Calculated properties

monoclinic C$_{7}$H$_{13}$NO$_{4}$ [Pc, no. 7] by r2SCAN+rVV10 => mean Bader charge (C) 0.62 e, mean Bader charge (H) 0.13 e, mean Bader charge (O) -1.18 e, mean Bader charge (N) -1.32 e
cubic Cr$_{3}$NaRb$_{4}$Br$_{12}$ [Im$\bar{3}$m, no. 229] by r2SCAN+U+rVV10 => mean Bader charge (Rb) 0.87 e, mean Bader charge (Na) 0.87 e, mean Bader charge (Cr) 1.37 e, mean Bader charge (Br) -0.70 e
orthorhombic TaSc$_{5}$ [Amm2, no. 38] by DFT-r2SCAN => mean Bader charge (Ta) -2.79 e
tetragonal AlRb$_{2}$H$_{5}$ [P4/mmm, no. 123] by DFT-r2SCAN => mean Bader charge (Rb) 0.81 e, mean Bader charge (Al) 2.32 e, mean Bader charge (H) -0.79 e
monoclinic Cu$_{2}$AgTeO$_{6}$ [C2/c, no. 15] by r2SCAN+U => mean Bader charge (Ag) 1.01 e, mean Bader charge (Cu) 1.24 e, mean Bader charge (Te) 3.33 e, mean Bader charge (O) -1.14 e
monoclinic Ta$_{5}$TiC$_{4}$ [C2/m, no. 12] by DFT-r2SCAN => mean Bader charge (Ti) 1.76 e, mean Bader charge (Ta) 1.24 e, mean Bader charge (C) -1.99 e
hexagonal NiZr$_{3}$Sc$_{3}$Te$_{2}$ [P$\bar{6}$2m, no. 189] by DFT-r2SCAN => mean Bader charge (Sc) 1.33 e, mean Bader charge (Zr) 0.65 e, mean Bader charge (Ni) -2.30 e, mean Bader charge (Te) -1.83 e
MoO(OH) [P21/m] by r2SCAN+U+rVV10 => mean Bader charge (Mo) 1.96 e, mean Bader charge (O) -1.31 e, mean Bader charge (H) 0.65 e
orthorhombic In$_{3}$YSr$_{2}$ [Cmmm, no. 65] by DFT-r2SCAN => mean Bader charge (Sr) 1.27 e, mean Bader charge (Y) 1.47 e, mean Bader charge (In) -1.34 e
triclinic CsSb$_{2}$Br$_{7}$ [P$\bar{1}$, no. 2] by r2SCAN+rVV10 => mean Bader charge (Cs) 0.87 e, mean Bader charge (Sb) 1.42 e, mean Bader charge (Br) -0.53 e
orthorhombic AlYB$_{4}$ [Cmmm, no. 65] by DFT-r2SCAN => mean Bader charge (Y) 1.71 e, mean Bader charge (Al) 2.17 e, mean Bader charge (B) -0.97 e
SrCaFeO4 [I4mm] by r2SCAN+U => mean Bader charge (Sr) 1.59 e, mean Bader charge (Ca) 1.60 e, mean Bader charge (Fe) 1.95 e, mean Bader charge (O) -1.29 e
orthorhombic IrPSe [Pbca, no. 61] by DFT-r2SCAN => mean Bader charge (Ir) 0.02 e, mean Bader charge (P) 0.23 e, mean Bader charge (Se) -0.26 e
ScTi5 [P-62m] by DFT-r2SCAN => mean Bader charge (Sc) 1.14 e
ZrSn2 [Fddd] by DFT-r2SCAN => mean Bader charge (Zr) 1.24 e, mean Bader charge (Sn) -0.62 e
Pd8GaGe2 [C2/m] by DFT-r2SCAN => mean Bader charge (Pd) -0.22 e, mean Bader charge (Ga) 0.64 e, mean Bader charge (Ge) 0.54 e
trigonal Nb$_{2}$Tl$_{4}$O$_{7}$ [P$\bar{3}$m1, no. 164] by r2SCAN+rVV10 => mean Bader charge (Tl) 0.74 e, mean Bader charge (Nb) 2.66 e, mean Bader charge (O) -1.18 e
LaNbPO [P4/nmm] by DFT-r2SCAN => mean Bader charge (La) 2.00 e, mean Bader charge (Nb) 0.88 e, mean Bader charge (P) -1.54 e, mean Bader charge (O) -1.34 e
BaPd5Ge3 [Cmcm] by DFT-r2SCAN => mean Bader charge (Ba) 1.33 e, mean Bader charge (Pd) -0.38 e, mean Bader charge (Ge) 0.20 e
monoclinic LiNaTeSe$_{3}$ [P2$_{1}$/m, no. 11] by r2SCAN+rVV10 => mean Bader charge (Na) 0.85 e, mean Bader charge (Li) 0.88 e, mean Bader charge (Te) 0.94 e, mean Bader charge (Se) -0.89 e
monoclinic Bi$_{3}$Sb$_{2}$Te$_{2}$ [C2/m, no. 12] by r2SCAN+rVV10 => mean Bader charge (Bi) 0.51 e, mean Bader charge (Sb) -0.22 e, mean Bader charge (Te) -0.55 e
rhombohedral Mo$_{3}$LiCs$_{2}$F$_{12}$ [R$\bar{3}$m, no. 166] by r2SCAN+U => mean Bader charge (Cs) 0.95 e, mean Bader charge (Li) 0.93 e, mean Bader charge (Mo) 2.17 e, mean Bader charge (F) -0.78 e
orthorhombic Sm$_{2}$BaSe$_{4}$ [Pnma, no. 62] by r2SCAN+rVV10 => mean Bader charge (Ba) 1.46 e, mean Bader charge (Sm) 1.89 e, mean Bader charge (Se) -1.31 e
cubic CuCo$_{6}$La$_{12}$ [Im$\bar{3}$, no. 204] by DFT-r2SCAN => mean Bader charge (La) 0.82 e, mean Bader charge (Co) -1.30 e, mean Bader charge (Cu) -1.44 e